Computed values

SevenNet-0 (machine-learned potential) predicts that Co2AgCu in Cm (remark: doubtful: it relaxed to a cell whose proportions differ from the given one's by over 8%) has a unit cell volume (Z = 2) of 104.8 Å³.
LDA gives AlAsSe in P21/m a unit cell volume of 151.4 Å³ and a number of formula units Z of 2.
PET-MAD-S 1.6 (machine-learned potential) gives Al3B2As4Sb in Cm a unit cell volume of 399.5 Å³ and a number of atoms in the cell of 20.
r2SCAN+U predicts that Na2LaFeO6 in P21/m has a unit cell volume (Z = 2) of 257.0 Å³.
LAK predicts that titanium orthosilicate in F-43m has a unit cell volume (24 atoms) of 496.1 Å³ and a volume per atom of 20.67 Å³.
r2SCAN gives CaCd2Sb2 in C2/m a unit cell volume (Z = 2) of 289.5 Å³.
r2SCAN gives YCu2Si2 in I4/mmm a unit cell volume (10 atoms) of 155.8 Å³.
LAK gives PrPt in Pnma a unit cell volume (8 atoms) of 207.7 Å³.